Computed values

Formula	Symmetry	Theory	Result
TaMo8	I4/mmm	r2SCAN meta-GGA	cell volume (Z = 2) 285.8 Å³
MnGaRhO6	P42nm	r2SCAN+U	cell volume (Z = 2) 178.4 Å³
KCdIrCl₆	#5	HSE06 hybrid DFT	cell volume (18 atoms) 514.1 Å³; volume per atom 28.56 Å³
UPt2P2	P4/nmm	HISS	cell volume (Z = 2) 169.6 Å³
LaAuS₂	#11	PET-OMat-S (machine-learned potential)	cell volume 252.9 Å³; number of formula units Z 2
Li2Pd3B	P4332	r2SCAN meta-GGA	cell volume 310.8 Å³; number of formula units Z 4
Ca₂ZrTiO₆	#25	DFT (PBEsol)	cell volume 130.3 Å³; number of formula units Z 1; volume per atom 13.04 Å³
USnS	#129	DFT (PBEsol)	cell volume 128.0 Å³; number of formula units Z 2
BaInAl₃	#22	BEEF-vdW	cell volume 508.5 Å³; number of atoms in the cell 20
GaTaC₂	#186	r2SCAN meta-GGA	cell volume (Z = 2) 108.5 Å³
zinc-blende cadmium selenide	-	HSE06 hybrid DFT	cell volume 231.9 Å³; number of formula units Z 4; volume per atom 28.99 Å³
RbCd₅	#191	r2SCAN meta-GGA	cell volume 164.3 Å³; number of formula units Z 1
HgSbAs	#156	r2SCAN meta-GGA	cell volume 82.03 Å³; number of atoms in the cell 3; volume per atom 27.34 Å³
TaNbCN	P3m1	MACE-MPA-0 (machine-learned potential)	cell volume 45.23 Å³; number of formula units Z 1
PdCu	P-6m2	SCAN	cell volume 26.50 Å³; number of atoms in the cell 2
potassium tetrachloropalladate	#123	DFT (PBEsol)	cell volume (Z = 1) 199.7 Å³